- VNi<sub>6</sub>Si [P4/mmm]: DFT (PBEsol) unit cell volume 84.60 Å³, number of formula units Z 1
- Zr<sub>2</sub>As<sub>2</sub>TeSe [Imm2]: DFT (PBEsol) unit cell volume 252.7 Å³, number of formula units Z 2
- NiWSiO6 [Cc]: r2SCAN+U unit cell volume 395.3 Å³, number of atoms in the cell 36
- orthorhombic TiNiSi: WC unit cell volume (Z = 4) 154.6 Å³
- P<sub>4</sub>Se<sub>3</sub>S<sub>3</sub> [P2<sub>1</sub>]: HSE06+D3 unit cell volume 510.2 Å³, number of formula units Z 2
- In2BAlN4 [Cm]: DFT (PBE) unit cell volume 192.8 Å³, number of formula units Z 2, volume per atom 12.05 Å³
- HgP2 [I4122]: PET-OMAD-S (machine-learned potential) unit cell volume (Z = 4) 263.0 Å³, volume per atom 21.92 Å³
- Sb<sub>4</sub>SeS<sub>2</sub> [R-3m]: rVV10 unit cell volume (hexagonal axes) 589.6 Å³, number of formula units Z 3
- PbSn [Pmma]: DFT (PBEsol) unit cell volume 152.3 Å³, number of formula units Z 2, volume per atom 38.07 Å³
- Au4P2S6 [P1]: optB86b-vdW unit cell volume (Z = 1) 260.5 Å³, volume per atom 21.71 Å³
- TlCdInI<sub>2</sub>Br<sub>4</sub> [C2]: DFT (LDA) unit cell volume (18 atoms) 602.4 Å³
- beta-titanium: GFN1-xTB (tight binding) unit cell volume (2 atoms) 35.59 Å³